[DFT (r2SCAN)] BiNa2CsF6 (R3, rhombohedral): me* = 0.86 m₀
[DFT (r2SCAN)] Ag3LiNa2C6 (R32, rhombohedral): me* = 0.41 m₀
[MS-PBEl] Ge7Si5 (Pm, monoclinic) (remark: doubtful): me* = 0.28 m₀
[r²SCAN+rVV10] TlSrScBr6 (P-31c): me* = 3.00 m₀